## CaNiSi (space group C2/m)
r2SCAN results
orbital-resolved DOS at EF for Ca 3d (eV⁻¹ per Ca atom): 0.44
orbital-resolved DOS at EF for Ni 3d (eV⁻¹ per Ni atom): 0.48
orbital-resolved DOS at EF for Si 3p (eV⁻¹ per Si atom): 0.36

## (0001) PbMgNa₂ surface (space group #194)
RPBE results
remark: on (0001), next to Mg, Na and Pb
activation barrier Ea for N₂(ads) dissociation calculated with the RPBE functional: 4.41 eV
Ea(N₂(g) dissociative adsorption, RPBE): 4.34 eV
E_ads(dissociated N₂, adjacent fragments, RPBE): 2.74 eV
transition-state energy ETS for dissociative adsorption of N₂ with the RPBE functional: 4.338 eV

## Sr2Ca2BiSbO (space group I4mm)
r2SCAN+rVV10 results
effective mass of electrons: 0.23 m_0

## Nb₂Fe₂La₂Ca₃As₂N₆S (space group #139), double counting: fixed, bands: r2scan, kelvin: 600
r2SCAN+DMFT at 600 K with a fixed double counting results
smaller of the magnetic-ion shares of the valence and conduction band edge states in DMFT, taken as 0 when no gap exists or a wide band sets it: 0.00 %

## Ag₂Fe₃HfAs₄ (space group #166)
r2SCAN+rVV10 results
remark: the magnetic order is undecided
maximum local moment m_max: 2.82 μ_B
Js: 0.43 T
Fermi-level spin polarization magnitude: 5 %
energetic preference for ferromagnetism over the lowest-lying alternative ordering: 2 meV per magnetic atom

## Ti3Sn (space group Pm-3m), Hf substituting for Sn, 1 in 8
r2SCAN results
lattice parameter a: 4.158 Å
average bond length at the dopant site (12 nearest neighbors): 2.911 Å
relative change in volume per atom: 0.265 %

## W₂SmCsO₈ (space group #164)
HSE06 results
remark: 4f levels left out
calculated lowest direct bandgap: 6.25 eV
calculated band gap with SOC: 6.05 eV
calculated smallest direct gap including spin–orbit coupling (SOC): 6.11 eV

## LiAc3Co2O9 (space group P-3m1)
r2SCAN+U results
zz component of the Li electric-field-gradient tensor in its principal axis system: -0.047 ×10²¹ V/m²
lithium electric field gradient (EFG) asymmetry parameter: 0.00
absolute value of the nuclear quadrupole coupling constant of lithium: 0.045 MHz
highest Li NQR frequency: 0.023 MHz
zz component of the Co electric-field-gradient tensor in its principal axis system: 12.9 ×10²¹ V/m²
cobalt electric field gradient (EFG) asymmetry parameter: 0.05

## SeOH₂ (space group #29)
revTPSS results
effective mass of electrons: 0.55 m_0

## P4/nmm SrHCl(001) on Fm-3m SrS(100)
r2SCAN+rVV10 results
work of separation per unit area: 0.738 J/m²
shortest film–substrate distance: 2.83 Å
interface dipole potential: 0.990 eV

## HgMg₃O₂F₄ (space group #12)
HSE06 results
net magnetization: 0.0 μB/atom

## V₂TaC₂ (space group #166)
r2SCAN results
volume per atom: 11 A^3/atom